Calculated properties

Within r²SCAN, Na5SnP3 in P21/c, No. 14 is found to have a formation energy relative to the convex hull of 0.0 meV per atom, an E_coh per atom of 2.59 eV/atom, a density of 2.66 g/cm³ and a formation energy per atom including spin-orbit coupling of -0.499 eV/atom.
Within r²SCAN, La2Th5O13 in R3m is found to have an average volume per atom of 15.6 Å³/atom.
Within r²SCAN, Ge3C in R-3m, No. 166 (+0.8% biaxial strain in the (0001) plane) is found to have a near-Fermi-level density of states (DOS, window half-width ≈ 0.2 eV) of 0.048 states/eV per atom, a strain energy per atom of 1.480 meV per atom and a ⟨σ∥⟩ (tension positive) of 1.724 GPa.
Ca2Sb2O2Se3 in C2/m, No. 12 was studied in HSE06+SOC, where its intrinsic carrier concentration ni at T = 300 K equals 5.2e+13 cm⁻³, its intrinsic carrier concentration ni at T = 600 K equals 6.8e+16 cm⁻³ and its intrinsic carrier concentration ni at T = 900 K equals 1.1e+18 cm⁻³.